hexagonal PaB12 [P63/mmc] by r2SCAN, with independent particles → imaginary refractive index k of the film at 365 nm 1.89, index of refraction of the film at 365 nm 2.58
triclinic VBiSrO5 [P-1] by r2SCAN with the gap of HSE06, with independent particles → imaginary refractive index k of the film at 365 nm 0.00, index of refraction of the film at 365 nm 2.25